{"formula": "As3CsO12Zr2", "sg": "R-3c", "case": "at a temperature of 300 K", "xc": "r2SCAN", "lattice thermal conductivity at a crystallite size of 100 nm [W/m-K]": 1.3, "heat capacity at constant volume (Cv) [MJ/(m³ K)]": 1.86}